Computed values

PBE+D3 run on As₂CaCd₂ (space group #164) finished: volume of the unit cell = 119.0 Å³, number of atoms in the cell = 5
SevenNet-0 (machine-learned potential) run on AgBiO₂ (space group #166) finished: cell volume (hexagonal axes, 12 atoms) = 227.9 Å³, volume per atom = 18.99 Å³
MS-PBEl run on HfTiMnPd (space group P4mm) finished: volume of the conventional unit cell = 61.74 Å³, number of atoms in the cell = 4
r²SCAN+rVV10 run on LiSm2GaO (space group P4/mmm) finished: volume of the conventional unit cell (5 atoms) = 94.75 Å³
MACE-MPA-0 (machine-learned potential) run on Ag₂Cu₂Ir₂Ni (space group #8) finished: unit cell volume = 199.4 Å³, number of formula units Z = 2
SevenNet-l3i5 (machine-learned potential) run on B₂Ti₃Zr (space group #8) finished: volume of the unit cell = 168.4 Å³, number of formula units Z = 2
r²SCAN+rVV10 run on antiperovskite InLa₃O (space group #221) finished: conventional cell volume = 129.7 Å³, number of formula units Z = 1
DFT (PBE) run on V₃Cr₂C₂H₄ (space group #139) finished: volume of the unit cell = 172.3 Å³, number of atoms in the cell = 22
DFT (PBEsol) run on L12 trititanium aluminide (space group #221) finished: unit-cell volume = 64.25 Å³, number of atoms in the cell = 4
EAM (force field) run on Au (space group Im-3m) finished: unit-cell volume = 33.91 Å³, number of atoms in the cell = 2, volume per atom = 16.96 Å³
DFT (PBE) run on GeLi₆S₈W (space group #111) finished: conventional cell volume = 440.7 Å³, number of formula units Z = 1
DFT-LDA run on ordered Sn₀.₅Ge₀.₅Se (space group #31) finished: unit cell volume (8 atoms) = 187.3 Å³